Computed values

TiV2NiSi2 (No. 166); GGA-PBEsol; volume of the conventional unit cell (hexagonal axes) 273.2 Å³; number of atoms in the cell 18; volume per atom 15.18 Å³
RbLiTlF5 (C2/c); r²SCAN; unit cell volume (32 atoms) 556.2 Å³; volume per atom 17.38 Å³
Ge3Si7 (No. 8); GFN1-xTB (tight binding); cell volume V 453.1 Å³; number of atoms in the cell 20
MgCu2TiSe4 (No. 82); HSE; volume of the conventional unit cell (Z = 2) 369.2 Å³; volume per atom 23.07 Å³
BaSrTiNbO6 (No. 216); MACE-MPA-0 (machine-learned potential); conventional cell volume (40 atoms) 535.1 Å³
HAsOBr2 (No. 2); r2SCAN+D4; unit cell volume 235.5 Å³; number of formula units Z 2
Cs2SCl4IBr (No. 107); r²SCAN; cell volume (18 atoms) 596.2 Å³
PbMgSeTe (No. 160); GGA-PBEsol; volume of the conventional unit cell (hexagonal axes) 322.4 Å³; number of atoms in the cell 12; volume per atom 26.86 Å³
Cr4Al (No. 87); PET-OMat-S (machine-learned potential); cell volume V 120.2 Å³; number of atoms in the cell 10
B4NAsSb2 (No. 156); r²SCAN; unit cell volume 113.8 Å³; number of formula units Z 1
InAlSb2 (No. 166); MACE-MPA-0 (machine-learned potential); cell volume (hexagonal axes) 315.4 Å³; number of atoms in the cell 12; volume per atom 26.28 Å³
CsK2F3 (No. 164); r²SCAN; conventional cell volume 128.2 Å³; number of atoms in the cell 6; volume per atom 21.37 Å³
C14H10Hg2S2 (No. 2); r2SCAN+rVV10; volume of the unit cell 666.4 Å³; number of formula units Z 2
BaZrV2O8 (No. 164); r²SCAN; unit cell volume (Z = 1) 200.5 Å³; volume per atom 16.71 Å³
Sr2HfNbO6 (P4/mmm); GGA-PBEsol; unit-cell volume (10 atoms) 133.6 Å³
SrMg6Sn6 (No. 71); r²SCAN; unit cell volume (26 atoms) 655.2 Å³
GeSiC (P3m1); GGA-PBEsol; unit-cell volume (Z = 2) 82.66 Å³; volume per atom 13.78 Å³
Nb3Rh (No. 223); r²SCAN; unit cell volume 136.2 Å³; number of atoms in the cell 8
Co2FeGa (P4/mmm); TM; conventional cell volume (Z = 1) 45.33 Å³
TiGa3N4 (No. 221); GFN1-xTB (tight binding); unit cell volume (Z = 1) 79.60 Å³
Ir2ZnZr (No. 139); PET-OMat-S (machine-learned potential); unit cell volume (8 atoms) 127.6 Å³; volume per atom 15.95 Å³
MnRhIr3 (Cm); r²SCAN; unit cell volume (Z = 4) 278.8 Å³
HfZrS4 (C2/m); r2SCAN+D3(BJ); volume of the conventional unit cell 538.5 Å³; number of formula units Z 4
B11 ZrAg (P4/nmm); MACE-MPA-0 (machine-learned potential) (remark: doubtful: it relaxed to a cell whose proportions differ from the given one's by over 8%); unit-cell volume (4 atoms) 80.39 Å³; volume per atom 20.10 Å³